DFT results

β-O₂Sb, C atom occupying an O lattice site, Wyckoff position 8f (0.19, 0.45, 0.68) / DD-RSH-CAM / ε(+4/+3) − E_v 0.76 eV / E_c − ε(+4/+3) 3.47 eV / ε(+3/+2) − E_v 0.80 eV / E_c − ε(+3/+2) 3.44 eV / ε(+2/0) − E_v 2.18 eV / E_c − ε(+2/0) 2.06 eV
BrPPbSr (R3m, no. 160), +0.5% strain applied along the [1-100] axis / vdW-DF-cx / hole eff. mass (directional harmonic avg.) 0.718 m_0
Br₂Cl₄HfTl₂ (C2/m, no. 12) / r²SCAN+rVV10 / average QTAIM charge of Tl 0.78 e / average QTAIM charge of Hf 2.43 e / average QTAIM charge of Br -0.63 e / average QTAIM charge of Cl -0.69 e
(SnO₂)₀.₃₈₂(Al₂O₃)₀.₁₇₈(SiO₂)₀.₃₀₃(In₂O₃)₀.₁₃₈ glass / r2SCAN (remark: a learned potential made the glass) / zero-frequency dielectric constant 10.485
BaLa₂Nb₂O₉ (I4/mmm, no. 139), +0.5% strain applied along the [100] axis / PBEsol / mean atomic volume 14.0 Å3/atom
Ca2Si9B36C (Cm) / r2SCAN / shear modulus G 114 GPa / E-modulus 277 GPa / Poisson's ratio σ 0.22 / volumetric mass density 2.50 g/cm^3 / incompressibility K 165 GPa / A_U 0.20
Ba₂GeSe₄ (Ama2, no. 40), ε_biax = -0.8% in the (001) plane / PBEsol (remark: without LO-TO splitting) / maximum zone-center phonon frequency (no LO-TO splitting) 272 cm⁻¹
Li₅Ni (P-62m, no. 189) / r2SCAN / mean atomic volume 15.5 Å3/atom